Calculated properties

WP4 (space group C2/c) / rev-vdW-DF2 / calculated density: 6.25 g cm⁻³ / energy relative to the most stable decomposition products: -19 meV atom⁻¹ / electronic density of states at the Fermi level N(E_F): 0.10 per eV per atom